| crystal | symmetry | case | theory | remark | result |
|---|---|---|---|---|---|
| Hg2CdTeSe2 | Cmc21 | - | r2SCAN+rVV10 | - | ΔE_hull 43 meV/atom; cohesive energy 2.12 eV atom⁻¹; electronic DOS g(EF) 0.002 per eV per atom; unrenormalized Sommerfeld coefficient γ0 0.024 mJ/(mol K²); calculated density 7.20 g/cc; formation energy per atom including spin-orbit coupling -0.344 eV atom⁻¹ |
| TaW3Mo3Al | R3 | - | PBEsol+DMFT | - | linear specific heat coefficient γ 18.088 mJ/(mol K²) |
| Ta2HfNbC2 | P-1 | - | PBEsol+DMFT | - | linear specific heat coefficient γ 5.484 mJ/(mol K²) |
| amorphous Ge26Se74 | - | - | r2SCAN+rVV10 | a learned potential made the glass | vibrational entropy at 300 K 4.87 k_B per atom; phonon zero-point energy 28.2 meV/atom |
| Cd4Al6O12Te | I-43m | - | r2SCAN meta-GGA | - | vibrational contribution to the entropy at 50 K 48 J/(mol K); vibrational contribution to the entropy at 100 K 143 J/(mol K); vibrational contribution to the entropy at 200 K 320 J/(mol K); vibrational contribution to the entropy at 298 K 467 J/(mol K); vibrational contribution to the entropy at 600 K 796 J/(mol K); vibrational contribution to the entropy at 1000 K 1070 J/(mol K) |
| (001) Pd4Te surface | P-421c | 5.7 Å film | PBEsol+DMFT | - | linear specific heat coefficient γ 8.555 mJ/(mol K²) |
| Ti2CrIr2CuGa2 | P-4m2 | +0.5% uniaxial strain along [100] | PBEsol+DMFT | - | linear specific heat coefficient γ 43.184 mJ/(mol K²) |
| Ti3GaC | Pm-3m | - | PBEsol+DMFT | - | linear specific heat coefficient γ 8.550 mJ/(mol K²) |
| Rh6Ga2B | Fm-3m | - | r2SCAN meta-GGA | - | ΔE_hull 49 meV/atom; cohesive energy 5.33 eV atom⁻¹; electronic DOS g(EF) 0.66 per eV per atom; unrenormalized Sommerfeld coefficient γ0 13.95 mJ/(mol K²); calculated density 10.64 g/cc |
| SrLaGe3 | Cmcm | - | r2SCAN meta-GGA | - | ΔE_hull 77 meV/atom; cohesive energy 4.16 eV atom⁻¹; electronic DOS g(EF) 0.47 per eV per atom; unrenormalized Sommerfeld coefficient γ0 5.60 mJ/(mol K²); calculated density 5.69 g/cc |
| Y2TiO5 | Pnma | - | r2SCAN, harmonic | - | r2SCAN first phonon gap ω_top/ω_bottom (no gap = 1) 1; vibrational zero-point energy at the r²SCAN level 65.6 meV/atom; r2SCAN vibrational entropy at 298 K 145.6 J/(mol K) |
| LiCuO2 | P21/c | - | r2SCAN+U+rVV10, harmonic | - | vibrational contribution to the entropy at T = 298 K from r2SCAN with a Hubbard U correction 66.4 J/(mol K); min ωph(q) over cell-doubling q (r2SCAN+U, < 0 if imaginary) 90 cm⁻¹; ratio of upper to lower edge of the lowest phonon band gap (r2SCAN+U, 1 if no gap) 1.09; highest Γ-point phonon frequency without LO-TO splitting (r2SCAN+U) 643 cm⁻¹; r2SCAN+U most negative phonon frequency (0 if no imaginary modes) 0 cm⁻¹; lowest optical phonon frequency at Γ from r2SCAN+U (negative if imaginary) 142 cm⁻¹ |
| Na2Er2O(BO3)2 | P21/c | - | r2SCAN meta-GGA | - | vibrational contribution to the entropy at 50 K 16 J/(mol K); vibrational contribution to the entropy at 100 K 64 J/(mol K); vibrational contribution to the entropy at 200 K 165 J/(mol K); vibrational contribution to the entropy at 298 K 248 J/(mol K); vibrational contribution to the entropy at 600 K 429 J/(mol K); vibrational contribution to the entropy at 1000 K 581 J/(mol K) |
| Ta3Mn | Immm | - | r2SCAN meta-GGA | - | ΔE_hull 90 meV/atom; cohesive energy 6.75 eV atom⁻¹; electronic DOS g(EF) 0.63 per eV per atom; unrenormalized Sommerfeld coefficient γ0 5.92 mJ/(mol K²); calculated density 15.38 g/cc; formation energy per atom including spin-orbit coupling 0.010 eV atom⁻¹ |
| amorphous 57ZnO-22SiO2-21SnO2 (mol%) | - | - | r2SCAN+rVV10 | a learned potential made the glass | vibrational entropy at 300 K 2.42 k_B per atom; phonon zero-point energy 72.8 meV/atom |
| La3SnO2 | I4/mmm | - | r2SCAN meta-GGA | - | ΔE_hull 16 meV/atom; cohesive energy 5.86 eV atom⁻¹; electronic DOS g(EF) 0.35 per eV per atom; unrenormalized Sommerfeld coefficient γ0 4.98 mJ/(mol K²); calculated density 6.61 g/cc; formation energy per atom including spin-orbit coupling -2.406 eV atom⁻¹ |